Calculated properties

tetragonal BaMgRhZn2 (P4/mmm) / r2SCAN / real part ε1 of the complex permittivity for 633 nm light: 6.2 / imaginary permittivity ε″ at 633 nm: 11
trigonal HfSnWSe6 (P3m1) / r2SCAN+rVV10 / net spin moment: 0.00 μB/atom
monoclinic Hf2IrAl5 (C2/m) / r2SCAN+D3(BJ)-ATM / DOS within ~0.2 eV of EF: 0.396 states/eV per atom
tetragonal CdSnSb2 (I-42d) / r2SCAN+rVV10 / wavelength at the reflectance minimum: 600 nm / reflectance at the dip minimum: 36 %
AgBe2GaTe4 (I-42m) / strained cells' levels (r2SCAN, without spin-orbit coupling) / deformation potential Ξ of the conduction band: 0.5 eV
alpha-Ga4GeO8 / r2SCAN (remark: without LO-TO splitting) / ω_max(Γ): 821 cm-1
L12 TaCo3 (Pm-3m) / rev-vdW-DF2 / lowest ω_opt(Γ) (< 0 if imaginary): 168.6 cm-1
B-V2O5 (C2/c), electrons / HSE06+SOC / 600 K Seebeck coefficient when doped to 1e+18 carriers per cubic centimeter: -712 μV/K / 600 K Seebeck coefficient when doped to 1e+19 carriers per cubic centimeter: -514 μV/K / 600 K Seebeck coefficient when doped to 1e+20 carriers per cubic centimeter: -317 μV/K / 600 K Seebeck coefficient when doped to 1e+21 carriers per cubic centimeter: -131 μV/K
orthorhombic Sm6Co2Ga (Immm) / PBEsol+DMFT at 600 K with a fixed double counting (remark: 4f levels left out) / magnetic-ion contribution to the states at the poorer edge of the DMFT gap (0 if there is no gap or a wide band sets it): 0.00 %
Hg1212 (Hg1212) / r2SCAN+DMFT at 600 K with a fixed double counting / magnetic-ion contribution to the states at the poorer edge of the DMFT gap (0 if there is no gap or a wide band sets it): 0.00 %
hexagonal PuMnGe (P6_3/mmc) / r2SCAN / net spin moment: 0.46 μB/atom
Mg2AlO2(BO3) (Pbam) / r2SCAN / highest phonon frequency ω_max: 1432 cm-1 / highest zone-centre LO frequency: 1432 cm-1 / phonon band centre: 519 cm-1 / first-moment Debye temperature: 996 K / maximum phonon gap width Δω_max: 238 cm-1 / phonon zero-point energy EZP: 96.6 meV atom⁻¹
PuBr2Cl2 (Cmmm) / r2SCAN+rVV10 / modulus of the chlorine nuclear quadrupole coupling e²Qq/h: 8.22 MHz / position of the highest-frequency peak in the chlorine NQR spectrum: 4.58 MHz
rhombohedral Cu3V4Te8 (R3m) / HSE06 / theoretical Eg: 0.00 eV
orthorhombic Zn2TiON2 (Cmc2_1) / HSE06 / κph(300 K) along a from HSE06 Boltzmann transport calculations: 3.90 W/(m K) / lattice thermal conductivity along the b axis at room temperature from the Boltzmann transport equation with HSE06: 4.17 W/(m K) / lattice part of the thermal conductivity parallel to c at room temperature (Boltzmann transport theory, HSE06 hybrid DFT): 7.00 W/(m K) / HSE06 BTE mean free path Λ50 at 50% thermal conductivity accumulation at room temperature: 27.4 nm / average lattice thermal conductivity without isotope scattering at room temperature from the Boltzmann transport equation using HSE06: 5.10 W/(m K) / fractional four-phonon scattering rate Γ4/Γ_tot of heat-carrying phonons at room temperature from the HSE06 Boltzmann transport equation (BTE): 19.9 %
tetragonal HfZrPt2Pd4 (P4/mmm) / TPSS / optical reflectivity at a wavelength of 589 nm: 62.71 % / 589 nm refractive index: 5.915 / extinction coefficient k at 589 nm: 3.954 / 193 nm refractive index: 1.159 / extinction coefficient k at 193 nm: 2.174